Calculated properties

Compound, Symmetry, Theory, Result
Pd2Pt, P-3m1, r2SCAN, site moments (Pd) 0.43 μB; site moments (Pt) 0.38 μB
Co2PtY3, P4/mmm, r2SCAN, site moments (Co) 1.44 μB
MnPdSc2, P4/mmm, r2SCAN, site moments (Sc) -0.18 μB; site moments (Mn) 3.86 μB; site moments (Pd) 0.04 μB
Co2Ga2Ir2MnTi, P-4m2, r2SCAN, site moments (Ti) -0.32 μB; site moments (Mn) 3.38 μB; site moments (Co) 1.28 μB; site moments (Ir) 0.06 μB